DFT results

[r2SCAN] TmBe13 (Fm-3c), (111) surface, ending in 3 Be over Be: workfunction = 4.61 eV
[r²SCAN with HSE06 band edges] LiZn(CO3)(OH) (Pmn21), H vacancy: ZPL (e⁻ capture at q = 0) = 3.62 eV
[G0W0 from r²SCAN] intermetallic SrCu₂Ga (No. 225): hot-electron lifetime at 2 eV (G0W0) = 8.3 fs, G0W0 electron inelastic scattering length at 2 eV = 8.5 nm, G0W0 electron inelastic scattering length at 5 eV = 1.4 nm, quasihole lifetime at 2 eV from one-shot GW = 10.1 fs, inelastic mean free path (IMFP) of 2 eV holes from G₀W₀ = 2.2 nm
[r2SCAN] intermetallic CeZn₃ (No. 62): magnetization M = 0.00 μB/atom